Calculated properties

| formula | symmetry | method | result |
|---|---|---|---|
| K2 Np1 S4 Sn1 | P2/m | r2SCAN+rVV10 | d$_{NN}$(Np–S) 2.67 Å; d$_{NN}$(Sn–S) 2.88 Å; d$_{NN}$(K–S) 3.12 Å |
| Yb2RhOsO6 | C2/m | r2SCAN | d$_{NN}$(Os–O) 1.98 Å; d$_{NN}$(Rh–O) 2.04 Å; d$_{NN}$(Yb–O) 2.23 Å |
| UO$_2$(O$_2$)·4H$_2$O | C2/c | r2SCAN+rVV10 | d$_{NN}$(O–H) 0.98 Å; distance between nearest oxygen atoms 1.44 Å; d$_{NN}$(U–O) 1.80 Å |
| FeV2S4 | C2/m | r2SCAN | d$_{NN}$(V–S) 2.36 Å; d$_{NN}$(Fe–S) 2.43 Å |
| La5 Sc1 Se6 | C2/m | r2SCAN+rVV10 | d$_{NN}$(Sc–Se) 2.81 Å; d$_{NN}$(La–Se) 3.00 Å |
| Li2 Na2 Se4 Ti1 | I$\bar{4}$2m | r2SCAN+rVV10 | d$_{NN}$(Ti–Se) 2.37 Å; d$_{NN}$(Li–Se) 2.60 Å; d$_{NN}$(Na–Se) 2.83 Å |
| Cs2PIBr6 | Fm-3m | r2SCAN+rVV10 | d$_{NN}$(P–Br) 2.43 Å; d$_{NN}$(I–Br) 3.21 Å; d$_{NN}$(Cs–Br) 4.01 Å |
| Ag2 Ca5 Pd1 | Pbam | r2SCAN | d$_{NN}$(Ca–Pd) 2.84 Å; d$_{NN}$(Ca–Ag) 3.16 Å |
| Cu1 Sn1 Ti1 | I4/mmm | r2SCAN | d$_{NN}$(Cu–Sn) 2.68 Å; d$_{NN}$(Ti–Sn) 2.78 Å |
| Fe4 Ni3 Pt1 | Pmma | r2SCAN | distance between nearest iron atoms 2.47 Å; d$_{NN}$(Fe–Ni) 2.53 Å; d$_{NN}$(Ni–Pt) 2.57 Å |
| Cd1 Cl2 F1 K1 | P2$_1$/m | r2SCAN+rVV10 | d$_{NN}$(Cd–F) 2.13 Å; d$_{NN}$(K–F) 2.51 Å; d$_{NN}$(Cd–Cl) 2.61 Å |
| Ni1 Sc2 Y1 | Cmcm | r2SCAN | d$_{NN}$(Sc–Ni) 2.60 Å; d$_{NN}$(Y–Ni) 2.81 Å |
| Bi1 Cr1 S2 | P2/c | r2SCAN | d$_{NN}$(Cr–S) 2.40 Å; d$_{NN}$(Bi–S) 2.81 Å |
| Au1 Ni1 Pd1 | P4/nmm | r2SCAN | distance between nearest nickel atoms 2.39 Å; d$_{NN}$(Ni–Pd) 2.59 Å; distance between nearest gold atoms 2.80 Å |
| Bi1 Cs1 O5 Ra2 | Immm | r2SCAN | d$_{NN}$(Bi–O) 2.12 Å; d$_{NN}$(Ra–O) 2.70 Å; d$_{NN}$(Cs–O) 3.34 Å |
| C$_{20}$H$_{22}$B$_2$N$_2$O$_{14}$ | P$\bar{1}$ | r2SCAN+rVV10 | d$_{NN}$(H–O) 0.97 Å; d$_{NN}$(H–N) 1.06 Å; d$_{NN}$(C–H) 1.08 Å; d$_{NN}$(C–O) 1.23 Å; d$_{NN}$(B–O) 1.36 Å; distance between nearest carbon atoms 1.38 Å |
| C$_{15}$H$_{18}$N$_2$O$_4$S | P$\bar{1}$ | r2SCAN+rVV10 | d$_{NN}$(H–N) 1.03 Å; d$_{NN}$(C–H) 1.08 Å; d$_{NN}$(C–O) 1.22 Å; d$_{NN}$(C–N) 1.31 Å; distance between nearest carbon atoms 1.38 Å; d$_{NN}$(C–S) 1.74 Å |
| Cr1 O4 Ta1 | Cmmm | r2SCAN+U | d$_{NN}$(Ta–O) 1.96 Å; d$_{NN}$(Cr–O) 1.99 Å |
| Rh1 Ta1 Te4 | Pmn2$_1$ | r2SCAN+rVV10 | d$_{NN}$(Rh–Te) 2.64 Å; d$_{NN}$(Ta–Te) 2.64 Å |
| Co2 In1 Tb1 | Pmma | r2SCAN | distance between nearest cobalt atoms 2.43 Å; d$_{NN}$(Tb–Co) 2.72 Å; d$_{NN}$(Co–In) 2.80 Å |
| C$_5$H$_{14}$Cl$_2$N$_2$O$_3$Pt | P$\bar{1}$ | r2SCAN+rVV10 | d$_{NN}$(H–O) 0.98 Å; d$_{NN}$(N–H) 1.03 Å; d$_{NN}$(H–C) 1.09 Å; d$_{NN}$(N–C) 1.29 Å; distance between nearest carbon atoms 1.48 Å; d$_{NN}$(N–Pt) 1.99 Å |
| Br6 Ti1 Tl3 | P2$_1$/c | r2SCAN+U+rVV10 | d$_{NN}$(Ti–Br) 2.59 Å; d$_{NN}$(Tl–Br) 3.20 Å |
| Ga1 Te3 Y1 | Ama2 | r2SCAN+rVV10 | d$_{NN}$(Ga–Te) 2.58 Å; d$_{NN}$(Y–Te) 3.02 Å |
| Al1 Co3 Mn5 Nb3 | P3m1 | r2SCAN | distance between nearest cobalt atoms 2.34 Å; d$_{NN}$(Mn–Co) 2.35 Å; distance between nearest manganese atoms 2.37 Å; d$_{NN}$(Co–Al) 2.71 Å; distance between nearest niobium atoms 2.74 Å; d$_{NN}$(Nb–Co) 2.78 Å |
| Ru1 Zn1 Zr6 | I4/mmm | r2SCAN | d$_{NN}$(Zr–Ru) 2.86 Å; d$_{NN}$(Zr–Zn) 2.86 Å; distance between nearest zirconium atoms 3.15 Å |
| K6OCl4 | R-3c | r2SCAN+rVV10 | d$_{NN}$(K–O) 2.54 Å; d$_{NN}$(K–Cl) 3.06 Å |
| C$_9$H$_8$BrNO$_2$ | P$\bar{1}$ | r2SCAN+rVV10 | d$_{NN}$(C–H) 1.08 Å; d$_{NN}$(O–N) 1.23 Å; distance between nearest carbon atoms 1.35 Å; d$_{NN}$(C–Br) 1.89 Å |
| Cu1 Ge1 Pd1 Rh1 | F$\bar{4}$3m | r2SCAN | d$_{NN}$(Pd–Cu) 2.59 Å; d$_{NN}$(Rh–Cu) 2.59 Å; d$_{NN}$(Rh–Ge) 2.59 Å |
| F5 Fe1 Sc1 | P2$_1$/c | r2SCAN+U | d$_{NN}$(Fe–F) 1.94 Å; d$_{NN}$(Sc–F) 1.99 Å |
| Ag2 Pd6 Sn1 | C2/m | r2SCAN | d$_{NN}$(Pd–Sn) 2.70 Å; distance between nearest palladium atoms 2.72 Å; d$_{NN}$(Pd–Ag) 2.74 Å |
| TlAsBr3 | C2/m | r2SCAN+rVV10 | d$_{NN}$(As–Br) 2.37 Å; d$_{NN}$(Tl–Br) 3.15 Å |
| In4 Mg2 Sc1 | Cmmm | r2SCAN | d$_{NN}$(Mg–In) 3.04 Å; d$_{NN}$(Sc–In) 3.04 Å |